Calculated properties

- IrAl2Si2 (C2/m): r2SCAN minimum Grüneisen parameter of zone-center modes above 50 cm⁻¹ -0.60, mode Grüneisen parameter of the highest-frequency zone-center phonon 1.73, pressure derivative of the highest zone-centre vibrational frequency 5.23 cm⁻¹ per GPa, maximum zone-center phonon frequency without the nonanalytic correction 440 1/cm, pressure-induced shift rate of the highest-frequency Raman peak 5.23 cm⁻¹ per GPa, bulk modulus from hydrostatic compression 146 GPa